{"compound": "ZnCo2O4", "space_group": "Fd-3m", "method": "revPBE", "lattice constant a [Å]": 8.209, "observed": "a = 8.047 Å (spinel)"}
{"compound": "WSiC2", "space_group": "R3m", "method": "r²SCAN", "lattice constant a [Å]": 3.101, "lattice constant c [Å]": 16.77, "density [g/cm³]": 8.415, "mean distance to the nearest neighbour [Å]": 1.931, "shortest distance from Si to its first shell of neighbours [Å]": 1.870, "longest distance from Si to its first shell of neighbours [Å]": 1.958}
{"compound": "CuAl2-type Fe₂B", "method": "r2SCAN+rVV10", "lattice constant a [Å]": 5.078, "lattice constant c [Å]": 4.225, "observed": "a = 5.109 Å (tetragonal)"}
{"compound": "Fe₄Pd₃Ni", "space_group": "I4/mmm", "method": "PBEsol", "lattice constant a [Å]": 3.699, "lattice constant c [Å]": 14.74, "density [g/cm³]": 9.899, "mean distance to the nearest neighbour [Å]": 2.587, "shortest distance from Pd to its first shell of neighbours [Å]": 2.577, "longest distance from Pd to its first shell of neighbours [Å]": 2.647}
{"compound": "Sb₃Ga₃N₅As", "space_group": "P3m1", "method": "r2SCAN+D3(BJ)", "lattice constant a [Å]": 3.244, "lattice constant c [Å]": 22.97, "density [g/cm³]": 5.707, "mean distance to the nearest neighbour [Å]": 2.044, "shortest distance from Ga to its first shell of neighbours [Å]": 1.875, "longest distance from Ga to its first shell of neighbours [Å]": 1.891}
{"compound": "Ti₃NbAl₈", "space_group": "Cm", "system": "uniaxial strain ∥ [010]: +1%", "method": "r²SCAN", "lattice constant a [Å]": 7.797, "lattice constant b [Å]": 8.049, "lattice constant c [Å]": 6.367, "density [g/cm³]": 3.950, "mean distance to the nearest neighbour [Å]": 2.713, "shortest distance from Ti to its first shell of neighbours [Å]": 2.702}
{"compound": "Cd₆HgTe₇", "space_group": "P1", "system": "sulfur substituting for tellurium (site 1 of 7), substituted fraction x = 1/14", "method": "r²SCAN", "lattice constant a [Å]": 4.609, "lattice constant b [Å]": 7.971, "lattice constant c [Å]": 13.79, "mean distance from the doped site to its 4 nearest neighbours [Å]": 2.593, "change in volume per atom [%]": -2.294}
{"compound": "Ti₆BP₂", "space_group": "P-62m", "method": "r²SCAN", "lattice constant a [Å]": 6.565, "lattice constant c [Å]": 3.367, "density [g/cm³]": 4.756, "mean distance to the nearest neighbour [Å]": 2.463}
{"compound": "Mg₃TaN₃", "space_group": "Cmcm", "system": "(100) plane strained biaxially by +1%", "method": "r²SCAN", "lattice constant a [Å]": 7.748, "lattice constant b [Å]": 10.70, "lattice constant c [Å]": 4.470, "density [g/cm³]": 5.301, "mean distance to the nearest neighbour [Å]": 2.021, "shortest distance from N to its first shell of neighbours [Å]": 1.915}
{"compound": "NaPt₂Se₃", "space_group": "R-3m", "method": "HSE06", "lattice constant a [Å]": 7.386, "lattice constant c [Å]": 17.82, "density [g/cm³]": 7.692, "mean distance to the nearest neighbour [Å]": 2.568}
{"compound": "TiMo₂VSi₄", "space_group": "Pmm2", "method": "r²SCAN", "lattice constant a [Å]": 3.078, "lattice constant b [Å]": 7.834, "lattice constant c [Å]": 4.681, "density [g/cm³]": 5.929, "mean distance to the nearest neighbour [Å]": 2.556}
{"compound": "Mn5Si3-type Zr₅Si₃", "method": "BLYP", "lattice constant a [Å]": 8.093, "lattice constant c [Å]": 5.667, "observed": "a = 7.87, c = 5.547 Å (impurity-stabilised (C, N, B or O))"}